Calculated properties

Compound	Space group	Theory	Result
orthorhombic TaNb₄W₃	Pmna	r2SCAN meta-GGA	interband ε2 (0.5 eV) 44; interband ε2 (0.75 eV) 22; interband ε2 (1 eV) 17; interband ε2 (1.25 eV) 17; interband ε2 (1.5 eV) 20; interband ε2 (2 eV) 21
tetragonal SrIr₂As₂	I4/mmm	r2SCAN meta-GGA	interband ε2 (3 eV) 11; interband ε2 (5 eV) 8.2
LaNiIrSn2	P4/nmm	r2SCAN meta-GGA	interband ε2 (0.5 eV) 59; interband ε2 (0.75 eV) 29; interband ε2 (1 eV) 22; interband ε2 (1.25 eV) 19; interband ε2 (1.5 eV) 20; interband ε2 (2 eV) 19
tetragonal Y₂MgRh₅Ge₂	P4/mbm	r2SCAN meta-GGA	interband ε2 (0.5 eV) 64; interband ε2 (0.75 eV) 45; interband ε2 (1 eV) 35; interband ε2 (1.25 eV) 27; interband ε2 (1.5 eV) 25; interband ε2 (2 eV) 16
orthorhombic SbAs₃	Pmm2	r2SCAN meta-GGA	interband ε2 (0.5 eV) 80; interband ε2 (0.75 eV) 53; interband ε2 (1 eV) 41; interband ε2 (1.25 eV) 36; interband ε2 (1.5 eV) 33; interband ε2 (2 eV) 25
tetragonal TiNbAl₆	P4/mmm	r2SCAN meta-GGA	interband ε2 (3 eV) 21; interband ε2 (5 eV) 19
rhombohedral Zr₂CoZn₃	R3̄m	r2SCAN meta-GGA	interband ε2 (3 eV) 13; interband ε2 (5 eV) 6.5
rhombohedral Y₈Sn₃BiTe₄	R3̄m	r²SCAN+rVV10	interband ε2 (3 eV) 9.1; interband ε2 (5 eV) 8.5
orthorhombic TiPd₅Pt₆	Immm	r2SCAN meta-GGA	interband ε2 (3 eV) 14; interband ε2 (5 eV) 4.8
L10 PdAu	-	r2SCAN meta-GGA	interband ε2 (3 eV) 12; interband ε2 (5 eV) 5.0
tetragonal Sc₂Ir₅AlB₂	P4/mbm	r2SCAN meta-GGA	interband ε2 (0.5 eV) 41; interband ε2 (0.75 eV) 19; interband ε2 (1 eV) 17; interband ε2 (1.25 eV) 22; interband ε2 (1.5 eV) 20; interband ε2 (2 eV) 19
tetragonal Sr₂La₄Sn₃O₂	I4/mmm	r2SCAN meta-GGA	interband ε2 (3 eV) 9.3; interband ε2 (5 eV) 5.1
monoclinic K₂Po₅	C2/m	r²SCAN+rVV10	interband ε2 (3 eV) 8.4; interband ε2 (5 eV) 4.4
orthorhombic Ba₂In₃Sn	Pmm2	r2SCAN meta-GGA	interband ε2 (3 eV) 12; interband ε2 (5 eV) 6.3
orthorhombic Ca₂Ga₃Si	Pmm2	r2SCAN meta-GGA	interband ε2 (0.5 eV) 9.6; interband ε2 (0.75 eV) 5.4; interband ε2 (1 eV) 6.9; interband ε2 (1.25 eV) 7.8; interband ε2 (1.5 eV) 5.2; interband ε2 (2 eV) 17
PrPtSb	P63mc	r2SCAN meta-GGA	interband ε2 (3 eV) 11; interband ε2 (5 eV) 9.2